DFT results

compound & space group & case & functional & remark & result \\
\hline
BaCaSb & P4/nmm & - & r²SCAN+rVV10 & - & states at Fermi level with spin-orbit coupling 0.36 per eV per atom \\
GaAlO$_3$ & Pna2$_1$, no. 33 & - & r²SCAN & - & lattice thermal conductivity along a at 300 K by the Boltzmann equation in r2SCAN 4.85 W/(m K); lattice thermal conductivity along b at 300 K by the Boltzmann equation in r2SCAN 3.95 W/(m K); lattice thermal conductivity along c at 300 K by the Boltzmann equation in r2SCAN 4.08 W/(m K); free path beyond which half of the heat is carried at 300 K by the Boltzmann equation in r2SCAN 29.6 nm; mean lattice thermal conductivity with one isotope of each element at 300 K by the Boltzmann equation in r2SCAN 4.34 W/(m K); share of the heat-carrying phonons' scattering that is by four-phonon collisions at 300 K by the Boltzmann equation in r2SCAN 10.7 % \\
In$_5$GaAs$_3$PSb$_2$ & P1, no. 1 & - & r²SCAN & - & formation energy -0.3 eV/atom \\
Mg2PtAu & P4/mmm & - & r²SCAN & - & permittivity at 633 nm (ε1) -20; permittivity at 633 nm (ε2) 15 \\
zinc germanium phosphide (100) [I-42d]/Ga$_2$AsP(001) [P-4m2] [zincblende (100)] stack, lattice match 4 & - & - & HSE06 & not checked against measurements & valence offset (film less substrate) -0.19 eV; conduction offset (film less substrate) -0.09 eV \\
tungsten diboride (0001) [P6$_3$/mmc]/Zr$_3$GeO$_8$(101) [I-42m] junction & - & - & r²SCAN+rVV10 & this method failed a lab check: work of separation & work of separation 2.18 J/m² \\
RhPd$_3$Sn$_4$ & Pm, no. 6 & - & r²SCAN & - & unscreened plasma energy of free electrons 4.42 eV; least unscreened plasma energy over polarisations 3.48 eV; lowest plasmon 15.20 eV; sunlight absorbed by an opaque piece 43 %; daylight through a 10 nm film 21 %; width of hyperbolic range 0.00 eV \\
potassium magnesium carbonate (K$_2$Mg(CO$_3$)$_2$) & R-3m, no. 166 & electrons as charge carriers & r²SCAN+SOC & - & Seebeck coefficient at 600 K (doping 1e+18 per cm³) -601 μV/K; Seebeck coefficient at 600 K (doping 1e+19 per cm³) -404 μV/K; Seebeck coefficient at 600 K (doping 1e+20 per cm³) -213 μV/K; Seebeck coefficient at 600 K (doping 1e+21 per cm³) -69 μV/K \\
Rb3KMn2Cl9 & P-3m1 & - & r²SCAN+U+rVV10 & - & site moments (Mn) 4.16 μB \\
Li$_4$OBr$_2$ & I4/mmm, no. 139 & - & HSE06+BSE & - & binding energy of the lowest direct exciton 0.510 eV; energy of the lowest bright exciton 5.702 eV; refractive index at 589 nm with excitons 1.999 \\
Y2ScZn2 & Immm & - & r²SCAN & - & unscreened plasma energy of free electrons 3.32 eV; least unscreened plasma energy over polarisations 2.26 eV; lowest plasmon 12.80 eV; plasmonic quality −ε1/ε2 at 633 nm 0.30; sunlight absorbed by an opaque piece 44 %; daylight through a 10 nm film 40 % \\
amorphous Si$_{0.68}$B$_{0.22}$Mg$_{0.1}$O$_{0.442}$N$_{0.898}$ & - & - & r²SCAN with HSE06's shift & a learned potential made the glass & theoretical Tauc gap 4.62 eV; refractive index at 633 nm 1.859 \\
Ir2In9 & P21/c & - & r²SCAN & - & states at Fermi level with spin-orbit coupling 0.26 per eV per atom \\
BaSr$_5$Au$_4$ & C2/m, no. 12 & - & r²SCAN & - & states at the Fermi level per eV per atom of its element (Ba 5d) 1.01; states at the Fermi level per eV per atom of its element (Sr 4d) 0.80; states at the Fermi level per eV per atom of its element (Au 5d) 0.036 \\
YbMnSb2 & P4/nmm & Pb substituting for Sb (8-fold site), 1 in 16 & r²SCAN & - & largest spin moment on one atom 4.082 μB \\
PbCuAsO$_4$ & P-1, no. 2 & - & r²SCAN & - & mean electron effective mass 0.77 m_e \\
Np2Ni2In & P4/mbm & (100) surface, 7.0 Å film & r²SCAN & not the ground state & work function 3.1 eV \\
CdI2-type tin diselenide & - & valence-band holes & HSE06+SOC & - & highest power factor over relaxation time (300 K) 25 ×10¹⁰ W/(m K² s); highest power factor over relaxation time (600 K) 51 ×10¹⁰ W/(m K² s); highest power factor over relaxation time (900 K) 84 ×10¹⁰ W/(m K² s) \\
TlNpH$_2$Br$_8$ & P-1, no. 2 & Mössbauer signal from 237Np nuclei & r²SCAN+rVV10 & - & isomer shift against NpAl2 (Np) -19 mm/s \\
iron(II) oxide (FeO) & C2/c, no. 15 & for T = 600 K & r²SCAN+U & - & lattice thermal conductivity within one 100 nm grain (a) 3.6 W/(m K); lattice thermal conductivity within one 100 nm grain (b) 4.4 W/(m K); lattice thermal conductivity within one 100 nm grain (c) 3.2 W/(m K) \\
W$_2$O$_2$(PO$_4$)(P$_2$O$_7$) & P-1, no. 2 & - & r²SCAN+U & - & electron mass (along a) 4.0 m_e; electron mass (at 12° from c) 46 m_e \\
CaMgSn$_6$ & P4/mmm, no. 123 & - & r²SCAN & - & resistivity times mean free path along worst axis 15.6 ×10⁻¹⁶ Ω m² \\
Ho$_2$Pd$_2$In & P4/mbm, no. 127 & - & r²SCAN & - & width of hyperbolic range 0.00 eV; mean interband ε2 from 800 to 2500 nm 42 \\
SnPt$_3$S$_4$Se$_4$ & Cm, no. 8 & free-standing 2D crystal, N = 2 layers & r²SCAN+D3(BJ) & - & cleavage energy 0.4 J/m2 \\